Computed values

r2SCAN with HSE06 band edges run on K₃MnCrO₈ in R3m, praseodymium replacing potassium, crystallographic site 3a located at 0, 0, 0 (remark: further charges may be stable) finished: number of unpaired electrons outside 4f shells in charge state +2 = 0.00, number of unpaired electrons outside 4f shells in charge state +1 = 1
DFT-r2SCAN run on Ta₄Ge₂C in Pbam finished: electron occupation of the 2p subshell per carbon atom = 3.3, normalized first moment of the occupied C 2p projected density of states about EF = -4.92 eV
DFT-HSE06 run on Zn2SnGeN4 in Pmn21 finished: largest principal value of the lattice thermal conductivity tensor at 300 K (HSE06, phonon BTE) = 49.13 W/(m·K)
DFT-r2SCAN run on ordered Sc₀.₈Ga₀.₂N in I4/mmm, indium replacing scandium (site 2 of 2), 1 of 20 replaced finished: ΔE_sub = 4.79 eV